Q: What does r2SCAN meta-GGA give for RbFeU2S4 [Cmcm]?
A: The abs(m_spin) on Fe (SOC) is 2.74 Bohr magnetons, the abs(m_spin) on U (SOC) is 2.30 Bohr magnetons and the total spin magnetic moment with spin-orbit coupling is 2.68 μB per formula unit.

Task: estimate the r2SCAN+U result for RbNp(PO₄)₂ [C2/m, #12].
Answer: abs(m_spin) on Np (SOC) 1.69 Bohr magnetons and total spin magnetic moment with spin-orbit coupling 1.87 μB per formula unit

Q: What does r2SCAN+U give for TlU(PO4)2 [P-3m1]?
A: The abs(m_spin) on U (SOC) is 0.82 Bohr magnetons and the total spin magnetic moment with spin-orbit coupling is 0.93 μB per formula unit.

Task: estimate the r2SCAN+rVV10 result for CsMnNpS₃ [P2₁/m, #11].
Answer: abs(m_spin) on Mn (SOC) 3.90 Bohr magnetons and abs(m_spin) on Np (SOC) 3.39 Bohr magnetons

Task: estimate the r2SCAN+rVV10 result for CsNaTcI₆ [P312, #149].
Answer: abs(m_spin) on Tc (SOC) 2.34 Bohr magnetons

Task: estimate the r2SCAN meta-GGA result for AgTiSnS4 [Imma].
Answer: abs(m_spin) on Ti (SOC) 0.26 Bohr magnetons

Task: estimate the r2SCAN meta-GGA result for NiRh2Ir2 [Immm].
Answer: abs(m_spin) on Ni (SOC) 0.27 Bohr magnetons and total spin magnetic moment with spin-orbit coupling 0.41 μB per formula unit

Q: What does r2SCAN+U give for Na₂UO₃ [C2/m, #12]?
A: The abs(m_spin) on U (SOC) is 1.57 Bohr magnetons and the total spin magnetic moment with spin-orbit coupling is 1.89 μB per formula unit.

Task: estimate the r2SCAN meta-GGA result for Cm₂RuH₆ [Fm-3m, #225].
Answer: absolute local spin moment on curium including SOC 6.55 Bohr magnetons, abs(m_spin) on Ru (SOC) 0.15 Bohr magnetons and total spin magnetic moment with spin-orbit coupling 14.98 μB per formula unit

Q: What does r2SCAN+rVV10 give for Tl₉GdTe₆ [I4/m, #87]?
A: The abs(m_spin) on Gd (SOC) is 7.00 Bohr magnetons and the total spin magnetic moment with spin-orbit coupling is 6.97 μB per formula unit.

Task: estimate the r2SCAN+rVV10 result for KEuI3 [Cmcm].
Answer: abs(m_spin) on Eu (SOC) 6.91 Bohr magnetons and total spin magnetic moment with spin-orbit coupling 6.98 μB per formula unit

Q: What does r2SCAN+rVV10 give for CsPuSeS [R3m, #160]?
A: The abs(m_spin) on Pu (SOC) is 4.59 Bohr magnetons and the total spin magnetic moment with spin-orbit coupling is 4.85 μB per formula unit.

Task: estimate the r2SCAN meta-GGA result for MnTi₂Te₄ [C2/m, #12].
Answer: abs(m_spin) on Mn (SOC) 4.30 Bohr magnetons, abs(m_spin) on Ti (SOC) 0.74 Bohr magnetons and total spin magnetic moment with spin-orbit coupling 2.87 μB per formula unit

Q: What does r2SCAN+rVV10 give for RbEuHgSe3 [Cmcm]?
A: The abs(m_spin) on Eu (SOC) is 6.42 Bohr magnetons.

Task: estimate the r2SCAN meta-GGA result for Tl₂CrV₂Se₆ [C2/m, #12].
Answer: abs(m_spin) on Cr (SOC) 2.91 Bohr magnetons, abs(m_spin) on V (SOC) 1.72 Bohr magnetons and total spin magnetic moment with spin-orbit coupling 6.07 μB per formula unit

Task: estimate the r2SCAN meta-GGA result for MnIr₄Al₃ [I4/mmm, #139].
Answer: abs(m_spin) on Mn (SOC) 3.83 Bohr magnetons

Q: What does r2SCAN meta-GGA give for Ba₂YbSeO₆ [Fm-3m, #225]?
A: The abs(m_spin) on Yb (SOC) is 0.66 Bohr magnetons.

Task: estimate the r2SCAN meta-GGA result for CrIrP [Pnma, #62].
Answer: abs(m_spin) on Cr (SOC) 3.14 Bohr magnetons

Task: estimate the r2SCAN meta-GGA result for Rb₃AmO₄ [P2/c, #13].
Answer: abs(m_spin) on Am (SOC) 3.73 Bohr magnetons, abs(m_spin) on O (SOC) 0.13 Bohr magnetons and total spin magnetic moment with spin-orbit coupling 3.85 μB per formula unit

Task: estimate the r2SCAN meta-GGA result for MgHf₄Co₅ [P4/mmm, #123].
Answer: abs(m_spin) on Hf (SOC) 0.19 Bohr magnetons

Task: estimate the r2SCAN+rVV10 result for Na2Y2NpS6 [C2/m].
Answer: abs(m_spin) on Np (SOC) 2.76 Bohr magnetons

Q: What does r2SCAN meta-GGA give for Ba₂YbAg₅S₆ [C2/m, #12]?
A: The abs(m_spin) on Yb (SOC) is 0.52 Bohr magnetons and the total spin magnetic moment with spin-orbit coupling is 0.65 μB per formula unit.

Task: estimate the r2SCAN meta-GGA result for BaZnCm₂S₅ [I4/mcm, #140].
Answer: absolute local spin moment on curium including SOC 6.51 Bohr magnetons

Task: estimate the r2SCAN meta-GGA result for CoIrPt [I4mm, #107].
Answer: abs(m_spin) on Co (SOC) 2.07 Bohr magnetons, abs(m_spin) on Ir (SOC) 0.41 Bohr magnetons and abs(m_spin) on Pt (SOC) 0.17 Bohr magnetons

Q: What does r2SCAN+rVV10 give for MnPdTe₂ [R3m, #160]?
A: The abs(m_spin) on Mn (SOC) is 4.00 Bohr magnetons and the total spin magnetic moment with spin-orbit coupling is 3.78 μB per formula unit.

Task: estimate the r2SCAN+U result for Fr₂PuO₃ [Cmc2₁, #36].
Answer: abs(m_spin) on Pu (SOC) 3.10 Bohr magnetons

Q: What does r2SCAN+U give for Tl-2212 (Tl₂Ba₂CaCu₂O₈)?
A: The abs(m_spin) on Cu (SOC) is 0.55 Bohr magnetons.

Task: estimate the r2SCAN+rVV10 result for AgPuCl₆ [R-3, #148].
Answer: abs(m_spin) on Pu (SOC) 3.09 Bohr magnetons and total spin magnetic moment with spin-orbit coupling 2.86 μB per formula unit

Task: estimate the r2SCAN+U result for SrCuW₂O₈ [P-1, #2].
Answer: abs(m_spin) on Cu (SOC) 0.70 Bohr magnetons

Task: estimate the r2SCAN meta-GGA result for NaYbS2 [R-3m].
Answer: abs(m_spin) on Yb (SOC) 0.69 Bohr magnetons

Q: What does r2SCAN+U give for InPuSnCl₆ [P4₂nm, #102]?
A: The abs(m_spin) on Pu (SOC) is 4.56 Bohr magnetons and the total spin magnetic moment with spin-orbit coupling is 4.85 μB per formula unit.

Task: estimate the r2SCAN meta-GGA result for LaPuZn₂Sb₂O₂ [P4mm, #99].
Answer: abs(m_spin) on Pu (SOC) 4.20 Bohr magnetons